Computed values

the Bethe-Salpeter equation (on r2SCAN's bands) gives Ca4Nb6O19 in I23, #197 a binding energy of the lowest singlet exciton by the Bethe-Salpeter equation of 0.387 eV, a height of the lowest singlet exciton above the lowest triplet of 22.8 meV, a separation of the lowest singlet from the first that isn't dark of 174 meV and a height of the first bright exciton above the lowest singlet of 174 meV.
r2SCAN+rVV10 gives Ga2Ge3Bi5 in I4/mmm a density of 9.00 g/cm³, an energy above competing phases of 210 meV/atom, a cohesive energy of 2.89 eV/atom and a states at Fermi level of 0.53 per eV per atom.
hybrid DFT (HSE06) predicts that LuHfN in P-6m2 has a volume of 17 Å³/atom.
DFT (r2SCAN) gives ScTiCu4ZnGa in P4/mmm a field gradient Vzz (Sc) of 0.70 ×10²¹ V/m², a field gradient's asymmetry (Sc) of 0.00, a quadrupole coupling size (Sc) of 3.70 MHz, a highest NQR line (Sc) of 0.793 MHz, a field gradient Vzz (Ti) of -0.69 ×10²¹ V/m² and a field gradient's asymmetry (Ti) of 0.00.